Task: estimate the r²SCANh result for Ga32As7P24N (P-43m).
Answer: net magnetization 0.00 μB/atom

Task: estimate the r²SCAN+rVV10 result for cubic lanthanum thorium carbide LaTh₃C₄ (Pm3̄m).
Answer: net magnetization 0.00 μB/atom

Task: estimate the r²SCAN result for rhombohedral barium cerium iridium oxide Ba₄CeIr₂O₁₂ (R3̄m) (remark: the magnetic order is undecided).
Answer: net magnetization 0.00 μB/atom

Task: estimate the r²SCAN result for Ba4CuRe2O12 (C2/m).
Answer: net magnetization 0.05 μB/atom

Task: estimate the GGA-PBEsol result for rhombohedral LiFeHfSnO₆ (R3) (using the LiFeHfTiO₆ cell parameters).
Answer: net magnetization 0.50 μB/atom

Q: What does r²SCAN give for tetragonal intermetallic Mg₃CrPt₁₂ (P4/mmm)?
A: The net magnetization is 0.00 μB/atom.

Task: estimate the r²SCAN result for PbAl2S4 (I422).
Answer: net magnetization 0.00 μB/atom

Q: What does HSE give for monoclinic titanium vanadium niobium oxide TiV₂NbO₈ (P2/m)?
A: The net magnetization is 0.25 μB/atom.

Q: What does r²SCAN+rVV10 give for trigonal barium chromium titanium selenide Ba₂CrTiSe₆ (P3̄m1)?
A: The net magnetization is 0.00 μB/atom.

Task: estimate the r²SCAN+U result for AgNi2CoF8 (Cmmm).
Answer: net magnetization 0.00 μB/atom

Task: estimate the r²SCAN result for EuNpP2 (R-3m).
Answer: net magnetization 2.50 μB/atom

Task: estimate the HSEsol result for rhombohedral Cu₃TaTe₃S (R3m).
Answer: net magnetization 0.00 μB/atom

Q: What does r²SCAN give for tetragonal CeMgGeH (P4/nmm)?
A: The net magnetization is 0.25 μB/atom.

Q: What does r²SCAN give for tetragonal intermetallic Fe₂WAl (P4/mmm)?
A: The net magnetization is 0.00 μB/atom.

Task: estimate the r²SCAN result for Li4Ta4O9 (P-31m).
Answer: net magnetization 0.00 μB/atom

Q: What does r²SCAN+rVV10 give for orthorhombic Ta₂NiO₄Se₂ (Pmm2)?
A: The net magnetization is 0.00 μB/atom.

Q: What does r²SCAN+rVV10 give for CdSnGe2Te4 (P4/mmm)?
A: The net magnetization is 0.00 μB/atom.

Task: estimate the GGA-PBEsol result for the (10-10) surface of MnNiSe2 (P-3m1) (9.4 Å film).
Answer: net magnetization 0.77 μB/atom

Q: What does PBE0 give for Li2BaPbO4 (I-42m)?
A: The net magnetization is 0.00 μB/atom.

Q: What does LDA give for rhombohedral calcium osmium bismuth oxide Ca₂OsBiO₆ (R3̄) (ε_biax = -1% in the (0001) plane)?
A: The net magnetization is 0.28 μB/atom.

Q: What does r²SCAN give for HfCrCo (Imma)?
A: The net magnetization is 0.00 μB/atom.

Q: What does GGA-PBEsol give for tetragonal CeSeF (P4/nmm)?
A: The net magnetization is 0.32 μB/atom.

Task: estimate the r²SCAN result for orthorhombic vanadium germanide VGe (Pnma).
Answer: net magnetization 0.00 μB/atom

Task: estimate the r²SCAN+rVV10 result for rhombohedral magnesium zinc oxide MgZnO₂ (R3̄m).
Answer: net magnetization 0.00 μB/atom

Task: estimate the HSE result for ferroelectric LiTaO₃.
Answer: net magnetization 0.00 μB/atom

Q: What does r²SCAN give for hexagonal intermetallic SrMgZn (P6̄2m)?
A: The net magnetization is 0.07 μB/atom.

Task: estimate the r²SCAN+U result for orthorhombic rubidium indium chromium fluoride RbIn₂CrF₆ (Pnnm).
Answer: net magnetization 0.30 μB/atom

Q: What does r²SCAN give for monoclinic hafnium copper silicide Hf₃CuSi₃ (C2/m)?
A: The net magnetization is 0.00 μB/atom.

Q: What does r²SCAN give for tetragonal intermetallic Y₅AlSn₂ (I4/mcm)?
A: The net magnetization is 0.02 μB/atom.

Q: What does r²SCAN+rVV10 give for monoclinic intermetallic Y₇Bi₄ (C2/m)?
A: The net magnetization is 0.40 μB/atom.

Task: estimate the r²SCAN result for trigonal intermetallic Co₇RuNi₂ (P3m1).
Answer: net magnetization 1.38 μB/atom

Task: estimate the r²SCAN+U result for triclinic magnesium iron molybdenum oxide Mg₃Fe₅Mo₄O₁₆ (P1̄) (remark: the magnetic order is undecided).
Answer: net magnetization 0.36 μB/atom